Q: What does DFT-r2SCAN give for the (001) surface plane of monoclinic Al₂Ni₄Y₃ [C2/m] (top layer Y, then Ni)?
A: The change in distance of the outermost Y atoms from the slab midplane on relaxation is 0.01 Å.

Q: What does r²SCAN+U give for the (112̄0) surface plane of rhombohedral Mo₇La₇O₃₀ [R3̄] (top layer O, then O and La)?
A: The change in distance of the outermost O atoms from the slab midplane on relaxation is -0.10 Å.

Task: estimate the DFT-r2SCAN result for the (110) surface plane of tetragonal ZrHf₄N₅ [I4/m] (top layer a half layer of ZrN, then HfN).
Answer: change in distance of the outermost Zr atoms from the slab midplane on relaxation -0.15 Å and change in distance of the outermost N atoms from the slab midplane on relaxation -0.05 Å

Task: estimate the DFT-r2SCAN result for the (100) surface plane of monoclinic Au₂La₅ [C2/c] (top layer La, then Au).
Answer: change in distance of the outermost La atoms from the slab midplane on relaxation -0.18 Å

Q: What does DFT-r2SCAN give for the (100) surface plane of B2 rhodium aluminide (top layer a half layer of Al, then Rh)?
A: The change in distance of the outermost Al atoms from the slab midplane on relaxation is -0.20 Å.

Task: estimate the DFT-r2SCAN result for the (110) surface plane of monoclinic lanthanum zirconate [C2/m] (top layer O, then O and La).
Answer: change in distance of the outermost O atoms from the slab midplane on relaxation -0.19 Å

Q: What does DFT-r2SCAN give for the (100) surface plane of orthorhombic SnB₄S₇ [Pmn2₁] (top layer a half layer of SnS, then BS₂)?
A: The change in distance of the outermost Sn atoms from the slab midplane on relaxation is -0.02 Å and the change in distance of the outermost S atoms from the slab midplane on relaxation is 0.11 Å.

Task: estimate the DFT-r2SCAN result for the (110) surface plane of cubic NiBiSe [P2₁3] (top layer a half layer of Se, then Ni).
Answer: change in distance of the outermost Se atoms from the slab midplane on relaxation -0.18 Å

Q: What does r²SCAN+rVV10 give for the (001) surface of Ba2MgAl2As4 [C2/m] (ending in Ba over As) (remark: The ionisation energy lies outside the usual range, so it may be wrong)?
A: The change in distance of the outermost Ba atoms from the slab midplane on relaxation is -0.45 Å.

Task: estimate the r²SCAN+rVV10 result for the (100) surface plane of tetragonal In₂AgAsS₂ [I4̄m2] (top layer In2AgAsS2, then In2AgAsS2).
Answer: change in distance of the outermost Ag atoms from the slab midplane on relaxation -0.72 Å and change in distance of the outermost As atoms from the slab midplane on relaxation 0.39 Å

Q: What does DFT-r2SCAN give for the (101̄1) surface plane of hexagonal sodium arsenide [P6₃/mmc] (top layer Na, then 2 Na)?
A: The change in distance of the outermost Na atoms from the slab midplane on relaxation is -0.36 Å.

Task: estimate the DFT-r2SCAN result for the (310) surface plane of orthorhombic bismuth metasilicate [Cmc2₁] (top layer O, then O).
Answer: change in distance of the outermost O atoms from the slab midplane on relaxation -0.44 Å

Q: What does DFT-r2SCAN give for the (101) surface plane of tetragonal NiYBC [P4/nmm] (top layer Y, then Ni)?
A: The change in distance of the outermost Y atoms from the slab midplane on relaxation is -0.20 Å.

Q: What does DFT-r2SCAN give for the (001) surface plane of monoclinic lanthanum orthoantimonate [P2₁/c] (top layer O, then LaO)?
A: The change in distance of the outermost O atoms from the slab midplane on relaxation is -0.01 Å.

Q: What does r²SCAN+rVV10 give for the (110) surface plane of tetragonal AgKSe [P4/nmm] (top layer a half layer of Ag, then KSe)?
A: The change in distance of the outermost Ag atoms from the slab midplane on relaxation is -0.84 Å.

Q: What does DFT-r2SCAN give for the (100) surface plane of monoclinic Ti₄Ge₃Si [P2₁/m] (top layer Ti₂GeSi, then 2 Ge)?
A: The change in distance of the outermost Ge atoms from the slab midplane on relaxation is 0.06 Å, the change in distance of the outermost Si atoms from the slab midplane on relaxation is -0.03 Å and the change in distance of the outermost Ti atoms from the slab midplane on relaxation is -0.20 Å.

Task: estimate the r²SCAN+rVV10 result for the (102) surface plane of tetragonal BeCd₃Te₄ [I4̄2m] (top layer Te, then Cd₃BeTe₂).
Answer: change in distance of the outermost Te atoms from the slab midplane on relaxation 0.20 Å

Task: estimate the DFT-r2SCAN result for the (001) surface plane of monoclinic Ta₂Hf₂C₃ [C2/m] (top layer Ta, then C).
Answer: change in distance of the outermost Ta atoms from the slab midplane on relaxation -0.14 Å

Task: estimate the DFT-r2SCAN result for the (001) surface plane of monoclinic Ga₄Ba₃Si₂ [C2/m] (top layer Ga, then Ba and Si).
Answer: change in distance of the outermost Ga atoms from the slab midplane on relaxation -0.21 Å

Task: estimate the DFT-r2SCAN result for the (111) surface plane of full-Heusler SnNi₂Sc (top layer a half layer of Sc, then Ni).
Answer: change in distance of the outermost Sc atoms from the slab midplane on relaxation -0.14 Å

Q: What does DFT-r2SCAN give for the (101̄1) surface plane of trigonal Zn₂Cu₂Sr₃As₄ [P3̄m1] (top layer Sr (out of SrAs), then Cu, As (out of SrAs) and As)?
A: The change in distance of the outermost Sr atoms from the slab midplane on relaxation is -0.26 Å.

Q: What does DFT-r2SCAN give for the (101) surface of Ni4Ir3 [I4/mmm] (ending in Ni over Ir, Ni, Ir, Ni and Ir)?
A: The change in distance of the outermost Ni atoms from the slab midplane on relaxation is -0.28 Å.

Q: What does DFT-r2SCAN give for the (010) surface plane of TiSi2-type Al₂Ru (top layer Al, then Ru)?
A: The change in distance of the outermost Al atoms from the slab midplane on relaxation is -0.08 Å.

Task: estimate the DFT-r2SCAN result for the (001) surface plane of orthorhombic Cu₂Y [Imma] (top layer 2 Cu, then Y).
Answer: change in distance of the outermost Cu atoms from the slab midplane on relaxation -0.13 Å